First-principles data

Al2GaPSb2 [Imm2] | PET-OMAD-S+D3(BJ) (machine-learned potential) | unit cell volume (Z = 2) 298.9 Å³